First-principles data

BeAl2Rh3 [P-3m1]; PET-OMAD-S (machine-learned potential); polycrystalline shear wave velocity 3.453 km/s; Debye temperature from elastic constants 496.2 K